Calculated properties

| Compound | Symmetry | Method | Remark | Result |
|---|---|---|---|---|
| La$_2$Rh$_4$GeP$_3$ | P-4m2, tetragonal | r2SCAN meta-GGA | - | log moment slope with log volume 8.03; hydrostatic bulk modulus 151 GPa |
| amorphous Si95Ti5 oxide | - | r2SCAN+rVV10 | a learned potential made the glass; the cells have voids | mean Born charge (O) -1.63 e; mean Born charge (Si) 3.25 e; mean Born charge (Ti) 3.60 e |
| LaY(AsO$_4$)$_2$ | I-4, tetragonal | r2SCAN meta-GGA | - | vibrational free energy (50 K) 72 meV/atom; vibrational free energy (100 K) 71 meV/atom; vibrational free energy (200 K) 62 meV/atom; vibrational free energy (298 K) 46 meV/atom; vibrational free energy (600 K) -38 meV/atom; vibrational free energy (1000 K) -204 meV/atom |
| TiAgAuZn | F-43m | r2SCAN meta-GGA | - | electrons per atom (filled shells, Zn 3d) 10; band centre from the Fermi level (filled shells, Zn 3d) -7.54 eV |